NaCuZr2F11 (P-1) was studied in r2SCAN, where its unit-cell volume equals 209.8 Å³, its number of atoms in the cell equals 15 and its volume per atom equals 13.99 Å³.
Within r2SCAN, MnAu3In (P21/m) is found to have a unit-cell volume of 178.8 Å³ and a number of atoms in the cell of 10.
Within SevenNet-l3i5 (machine-learned potential), TiSe<sub>2</sub> (I-42d) is found to have a unit-cell volume of 404.7 Å³ and a number of atoms in the cell of 12.
orthorhombic InS (Pnnm) was studied in r2SCAN+rVV10, where its unit-cell volume equals 189.4 Å³ and its number of formula units Z equals 4.
Hf<sub>2</sub>FePt<sub>3</sub> (R-3m) was studied in MACE-MPA-0 (machine-learned potential), where its unit-cell volume (hexagonal axes) equals 300.5 Å³ and its number of formula units Z equals 3.
Within r2SCAN, RbCa(CO3)F (P-6m2) is found to have a unit-cell volume (7 atoms) of 104.6 Å³.
YSc<sub>2</sub>AlN<sub>4</sub> (Cccm) was studied in PET-OMAD-S (machine-learned potential), where its unit-cell volume (32 atoms) equals 364.8 Å³.
Within MACE-MPA-0+D3(BJ) (machine-learned potential), MgCd3O4 (P-43m) is found to have a unit-cell volume of 122.3 Å³, a number of formula units Z of 1 and a volume per atom of 15.29 Å³.
Ga<sub>3</sub>AlO<sub>6</sub> (R-3) was studied in PBEsol, where its unit-cell volume (hexagonal axes) equals 581.4 Å³ and its number of formula units Z equals 6.
MoO<sub>3</sub> (P2<sub>1</sub>/m) was studied in r2SCAN+rVV10, where its unit-cell volume (16 atoms) equals 217.4 Å³ and its volume per atom equals 13.59 Å³.
Ta<sub>2</sub>MoIr<sub>3</sub> (Pmc2<sub>1</sub>) was studied in r2SCAN, where its unit-cell volume equals 186.6 Å³, its number of formula units Z equals 2 and its volume per atom equals 15.55 Å³.
Hf2ZrS4Se2 (P3m1) was studied in r2SCAN+rVV10, where its unit-cell volume (Z = 1) equals 210.5 Å³ and its volume per atom equals 23.39 Å³.
In<sub>3</sub>Ga<sub>3</sub>N<sub>2</sub>As<sub>4</sub> (P3m1) was studied in SCAN, where its unit-cell volume (12 atoms) equals 251.2 Å³ and its volume per atom equals 20.94 Å³.
Within r2SCAN, Cu<sub>3</sub>TaS<sub>2</sub>Te<sub>2</sub> (Cmm2) is found to have a unit-cell volume of 376.7 Å³, a number of formula units Z of 2 and a volume per atom of 23.54 Å³.
RuNi4Si10 (R-3m) was studied in SevenNet-0 (machine-learned potential), where its unit-cell volume (hexagonal axes) equals 617.1 Å³, its number of formula units Z equals 3 and its volume per atom equals 13.71 Å³.
Within r2SCAN, Cu<sub>3</sub>InO<sub>6</sub> (Cmmm) is found to have a unit-cell volume (Z = 2) of 207.4 Å³.
Ba<sub>2</sub>SnTiO<sub>6</sub> (P4/mmm) was studied in PET-OMat-S (machine-learned potential), where its unit-cell volume (10 atoms) equals 139.1 Å³.
Li2SmTmSe4 (P2/m) was studied in r2SCAN, where its unit-cell volume equals 186.6 Å³ and its number of atoms in the cell equals 8.
Cu2InScO4 (P-3m1) was studied in LDA, where its unit-cell volume (Z = 1) equals 101.9 Å³ and its volume per atom equals 12.74 Å³.
Within r2SCAN+rVV10, Na<sub>2</sub>NiP<sub>2</sub> (Cmcm) is found to have a unit-cell volume of 378.0 Å³ and a number of formula units Z of 4.
Within vdW-DF-cx, TaNb<sub>3</sub>S<sub>7</sub>Te (Cm) is found to have a unit-cell volume of 484.2 Å³ and a number of formula units Z of 2.
Within r2SCAN, NaCaScF<sub>6</sub> (P3) is found to have a unit-cell volume (9 atoms) of 100.5 Å³.
CdHf5 (P-62m) was studied in PBEsol, where its unit-cell volume equals 126.9 Å³ and its number of atoms in the cell equals 6.
Within PET-OMAD-S (machine-learned potential), Sc<sub>3</sub>Ru<sub>2</sub>Ga (P4/mmm) is found to have a unit-cell volume (Z = 1) of 99.99 Å³ and a volume per atom of 16.67 Å³.